Computed values

Crystal	Space group	Theory	Result
MgTaRh2	Fm-3m	rev-vdW-DF2	volume of the conventional unit cell (16 atoms) 247.5 Å³; volume per atom 15.47 Å³
Ge9Si7	Cm	PET-MAD-S 1.6 (machine-learned potential)	volume of the conventional unit cell (32 atoms) 690.5 Å³; volume per atom 21.58 Å³
Sc5In2Sb	I4/mcm	r²SCAN	volume of the conventional unit cell (32 atoms) 749.1 Å³
Na2TeI6	P312	r²SCAN+rVV10	volume of the conventional unit cell (Z = 1) 367.4 Å³
CaRhPtO6	P312	r²SCAN	volume of the conventional unit cell 114.9 Å³; number of formula units Z 1
Ti2CSb	R-3m	LDA	volume of the conventional unit cell (hexagonal axes) 174.2 Å³; number of atoms in the cell 12; volume per atom 14.52 Å³
LiGaAsCl	I2_12_12_1	RPBE	volume of the conventional unit cell (16 atoms) 409.0 Å³; volume per atom 25.56 Å³
Mg5ScPd3Zn3	Imm2	PBEsol	volume of the conventional unit cell 396.0 Å³; number of atoms in the cell 24